ScMg2 in I41/amd
functional: GGA-PBE
conventional cell volume: 551.7 Å³
number of atoms in the cell: 24

Ga$_2$O$_5$Ti in C2/c
functional: optB88-vdW
volume of the conventional unit cell: 337.5 Å³
number of atoms in the cell: 32
volume per atom: 10.55 Å³

P$_3$Rb$_2$ in Fmmm
functional: r²SCAN
unit cell volume: 1286 Å³
number of atoms in the cell: 40
volume per atom: 32.16 Å³

AcHO in R$\bar{3}$m
functional: AM05
cell volume V (hexagonal axes, 18 atoms): 311.3 Å³
volume per atom: 17.29 Å³

CGeSnV in P3m1
functional: AM05
remark: not the ground state
unit cell volume (Z = 1): 71.24 Å³
volume per atom: 17.81 Å³

HgMg$_5$S$_2$Se$_2$Te$_2$ in P1
functional: PET-OMAD-S (machine-learned potential)
volume of the unit cell: 328.4 Å³
number of formula units Z: 1

Ga3AlP3Sb in R3m
functional: GFN1-xTB (tight binding)
unit cell volume (hexagonal axes, 24 atoms): 560.5 Å³

Mo$_8$NbW$_3$ in Cmmm
functional: r²SCAN
volume of the conventional unit cell: 381.1 Å³
number of atoms in the cell: 24
volume per atom: 15.88 Å³